{"compound": "K2TiF6 (potassium hexafluorotitanate)", "space_group": "P-3, trigonal", "system": "neutral native F interstitial (F_i), 27-atom simulation cell", "method": "PBE", "largest shift of a host atom [Å]": 0.680}
{"compound": "bcc molybdenum", "system": "neutral interstitial O atom (O_i), 54-atom simulation cell", "method": "PBEsol", "largest shift of a host atom [Å]": 0.301}